First-principles data

La2MgInN in P4/mmm by r2SCAN -> field gradient Vzz (La) -21.0 ×10²¹ V/m², field gradient's asymmetry (La) 0.35, quadrupole coupling size (La) 104 MHz, highest NQR line (La) 22.1 MHz, field gradient Vzz (Mg) -2.49 ×10²¹ V/m², field gradient's asymmetry (Mg) 0.00
kesterite-type Cu2ZnGeS4 by r2SCAN+D4 -> energy of formation -0.57 eV per atom
Ca2Pd2Sn in C2/c by r2SCAN -> elastic constant (C11) 105 GPa, elastic constant (C12) 44.3 GPa, elastic constant (C13) 56.8 GPa, elastic constant (C22) 92.7 GPa, elastic constant (C23) 50.2 GPa, elastic constant (C33) 94.1 GPa
Sc3Au4Ga2 in C2/m by r2SCAN -> states at the Fermi level per eV per atom of its element (Sc 3d) 0.67, states at the Fermi level per eV per atom of its element (Au 5d) 0.077, states at the Fermi level per eV per atom of its element (Ga 4s) 0.021, states at the Fermi level per eV per atom of its element (Ga 4p) 0.37
Mo2O4(P2O7) in Pnma by r2SCAN -> distance to the next valence band 0.00 eV
tetragonal ZrO2(100)/Sr2B2O5(101) heterointerface by r2SCAN+rVV10 with HSE06 band edges -> valence offset (film less substrate) 0.484 eV, conduction offset (film less substrate) 0.00844 eV
Ti6NiPt5 in C2/m by r2SCAN -> mean Bader charge (Ti) 1.37 e, mean Bader charge (Ni) -0.72 e, mean Bader charge (Pt) -1.50 e
Li2TiF6 in P-31m by rev-vdW-DF2 -> hole mass (harmonic mean over directions) 2.160 m_e
Sr2AgCd2V3O12 in I41/acd, temperature: 300, mass of: Ag, mass: 23.0 by Boltzmann equation in r2SCAN, with Ag's mass set to 23 -> mean lattice thermal conductivity at 300 K by the Boltzmann equation in r2SCAN, with one element's mass changed 1.31 W/(m K), lattice thermal conductivity in its best direction at 300 K by the Boltzmann equation in r2SCAN, with one element's mass changed 1.39 W/(m K), lattice thermal conductivity in its worst direction at 300 K by the Boltzmann equation in r2SCAN, with one element's mass changed 1.27 W/(m K), ratio of the best direction's lattice thermal conductivity to the worst's at 300 K by the Boltzmann equation in r2SCAN, with one element's mass changed 1.09, mean lattice thermal conductivity with one isotope of each element at 300 K by the Boltzmann equation in r2SCAN, with one element's mass changed 1.31 W/(m K), mean width of the phonons, as a share of their frequency, at 300 K by the Boltzmann equation in r2SCAN, with one element's mass changed 6.80 %
CuAu2F8 in P-1 by r2SCAN+rVV10 -> elastic constant (C24) 1.3 GPa, elastic constant (C25) 2.8 GPa, elastic constant (C26) -2.1 GPa, elastic constant (C34) 3.5 GPa, elastic constant (C35) -16.6 GPa, elastic constant (C36) -2.7 GPa
TiCu2, (10-10)-oriented slab, t ≈ 7 Å, outermost Cu atoms replaced with Ir by MS1 -> density of states within about 0.2 eV of the Fermi level 0.819 states/eV per atom
Mg2VO3(PO4) in Cm, neutral vacancy on the Mg sublattice, Mg-rich chemical potentials by r2SCAN -> unrelaxed formation energy 11.17 eV, change of net moment 2 μB
MgPt6Sb in P4/mmm by r2SCAN -> energy of formation -0.44 eV per atom
P63/mmc Hf(10-11) on Im-3m Fe(110) by r2SCAN+rVV10 -> work of separation 4.49 J/m², shortest distance across 2.54 Å, contact potential -0.812 eV
Ca3Fe4Si4 in I-43m by r2SCAN+SOC -> orbital moments (spins along a, Fe) 0.055 μB
anti-ThCr2Si2-type Dy2BiO2, under 2.5 GPa by PBEsol -> volume 19.0 Å³ per atom
Sr11YTi8O28 in Cm by r2SCAN+rVV10 -> shear modulus 85 GPa, Young's modulus 215 GPa
Ru4Cu in I4/m by MACE-MPA-0 (machine-learned potential) -> volume 13.5 Å³ per atom
Li5SbS4Cl2 in Amm2 by r2SCAN -> electrons per atom (filled shells, Sb 5s) 1.3, band centre from the valence band top (filled shells, Sb 5s) -10.17 eV, electrons per atom (filled shells, Sb 5p) 2.5, electrons per atom (filled shells, S 3p) 4.9, band centre from the valence band top (filled shells, S 3p) -1.54 eV, electrons per atom (filled shells, Cl 3p) 5.8
orthorhombic CsAlH4 by r2SCAN -> gap slope with pressure -63.0 meV/GPa, theoretical gap slope with log volume 0.62 eV, hydrostatic bulk modulus 9.8 GPa
BaBeTh2N4 in Cmcm by r2SCAN+SOC -> r2SCAN gap with the coupling 0.90 eV
KSrPS4 in Pnma, (010) surface, ending in half a plane of S over KSrPS2, from the bulk band edges by HSE06 -> surface electron affinity 2.71 eV
Hg3Zn4S7 in I-4m2 by LDA -> theoretical band gap 0.61 eV
MgMo2O5 in Cmcm, (100) surface, ending in MgMo2O5 over MgMo2O5 by r2SCAN+U -> empty surface states below conduction bottom 0.30 eV, tensile surface stress averaged over directions 1.6 N/m
6H-SiC, (0001)-plane biaxial strain: +1.6% by r2SCAN -> lowest optical phonon at the zone centre (negative if imaginary) 147.1 cm⁻¹, mean lattice thermal conductivity at 300 K 280.3 W/(m K), lattice thermal conductivity across the c axis at 300 K 315.7 W/(m K), lattice thermal conductivity along the c axis at 300 K 209.6 W/(m K), mean lattice thermal conductivity at 300 K with a single isotope of each element 310.7 W/(m K) [measured: unstrained SiC (6H, P63mc): thermal conductivity 4.9 W/(cm K), or 490 W/(m K) (298 K), thermal conductivity 4.9 W/(cm K) (in the basal plane, 298 K), thermal conductivity 273 W/(m K) (single crystal, along c, 300 K, semi-insulating)]
Sr11LaFe6Mo6O36 in P1 by r2SCAN+U -> elastic constant (C45) 2.3 GPa, elastic constant (C46) 18.7 GPa, elastic constant (C56) -4.0 GPa
Zn5Hg3S8 in P3m1 by PBEsol -> lowest optical phonon at the zone centre (negative if imaginary) 19.02 cm⁻¹
Ba2Pt3Ge5 in Ibam by r2SCAN -> net moment 0.00 μB per atom
In3GaBi4 in P-43m by TPSS -> density of states within about 0.2 eV of the Fermi level 0.108 states/eV per atom
Ba2La2MnW2O12 in R-3m by r2SCAN+U shifted to the HSE06 gap -> theoretical onset above band gap 0.12 eV, onset of direct absorption at 10 per μm 2.78 eV, direct absorption at 589 nm 0.00 per μm, efficiency of an ideal solar cell 0.5 μm thick by direct absorption 10.0 %
MgGeTeO6 in P-31c, antisite Ge on the Te sublattice by DD-RSH-CAM -> transition level above valence band (-1/-2) 3.63 eV, transition level below conduction band (-1/-2) 2.95 eV
V3Ir5 in Amm2 by r2SCAN -> volume 13.8 Å³ per atom